Calculated properties

tetragonal Ag₂Al (I4/mmm) by vdW-DF3-opt2 → volume 16.5 Å³ per atom